DFT results

| crystal | functional | result |
|---|---|---|
| Ti<sub>5</sub>Si<sub>3</sub>/Si(111), with segregated Ir | DFT-r2SCAN | interfacial energy 0.40 J m⁻² |
| La<sub>3</sub>Sn<sub>7</sub>/GaSb(100) | DFT-r2SCAN | interfacial energy 0.08 J m⁻² |
| ScPt/AlGaN<sub>2</sub>(000-1) | DFT-r2SCAN | interfacial energy 0.52 J m⁻² |
| WSi2 on AlN(0001) | DFT-r2SCAN | interfacial energy 2.73 J m⁻² |
| Zr2Ag on c-BN(110) | DFT-r2SCAN | interfacial energy 2.41 J m⁻² |
| LaPd<sub>5</sub>/F-terminated diamond(110) | DFT-r2SCAN | interfacial energy -3.70 J m⁻² |
| ZrAs/ZnO(000-1) | DFT-r2SCAN | interfacial energy -3.55 J m⁻² |
| ZrRh<sub>3</sub>/AlGaN<sub>2</sub>(0001) | DFT-r2SCAN | interfacial energy 0.91 J m⁻² |
| Co<sub>2</sub>Si/c-BN(001) | DFT-r2SCAN | interfacial energy 4.07 J m⁻² |
| RhO<sub>2</sub>/BAs(001) | DFT-r2SCAN | interfacial energy -4.05 J m⁻² |
| ZrGe<sub>2</sub>/In<sub>2</sub>AsP(001) | DFT-r2SCAN | interfacial energy -0.18 J m⁻² |
| Ir/AlGaN<sub>2</sub>(0001) | DFT-r2SCAN | interfacial energy 1.41 J m⁻² |
| PtGa<sub>2</sub>/CdSe(0001) | DFT-r2SCAN | interfacial energy 0.38 J m⁻² |
| Er<sub>3</sub>Si<sub>5</sub>/CdSe(0001) | DFT-r2SCAN | interfacial energy -1.14 J m⁻² |
| FeGe on diamond(001) | DFT-r2SCAN | interfacial energy 3.41 J m⁻² |
| LaSi<sub>2</sub>/GaAs(100) | DFT-r2SCAN | interfacial energy 0.0174 J m⁻² |
| Ag/Rh | DFT-r2SCAN | interfacial energy 0.831 J m⁻²; work of separation W<sub>sep</sub> 2.35 J m⁻² |
| MoSi<sub>2</sub>/Si(100), with segregated Te | DFT-r2SCAN | interfacial energy 1.71 J m⁻² |
| VB/β-Ga<sub>2</sub>O<sub>3</sub>(010) | DFT-r2SCAN | interfacial energy 2.65 J m⁻² |
| Pt/AlGaSb<sub>2</sub>(001) | DFT-r2SCAN | interfacial energy -2.38 J m⁻² |
| NiSi/Si(110) | DFT-r2SCAN | interfacial energy 1.32 J m⁻² |
| Ni<sub>3</sub>Ge/InAlAs<sub>2</sub>(001) | DFT-r2SCAN | interfacial energy 1.19 J m⁻² |
| Be/BAs(001) | DFT-r2SCAN | interfacial energy 1.72 J m⁻² |
| GdSi/InAs(100) | DFT-r2SCAN | interfacial energy -0.59 J m⁻² |
| PdSn on SiGe(001) | DFT-r2SCAN | interfacial energy 0.73 J m⁻² |
| Ti<sub>2</sub>Cu<sub>3</sub>/CdZnTe<sub>2</sub>(001) | DFT-r2SCAN | interfacial energy 0.34 J m⁻² |
| VSi2 on Si(001), with segregated S | DFT-r2SCAN | interfacial energy 1.51 J m⁻² |
| YCu<sub>5</sub>/AlAs(110) | DFT-r2SCAN | interfacial energy 0.45 J m⁻² |
| Zr on Cd2SeTe(001) | DFT-r2SCAN | interfacial energy -0.848 J m⁻² |
| Sc<sub>3</sub>In/ZnO(0001) | DFT-r2SCAN | interfacial energy -7.57 J m⁻² |
| Hf<sub>2</sub>Pd/β-Ga<sub>2</sub>O<sub>3</sub>(010) | DFT-r2SCAN | interfacial energy -1.44 J m⁻² |
| NbSi<sub>2</sub>/diamond(100) | DFT-r2SCAN | interfacial energy 4.36 J m⁻² |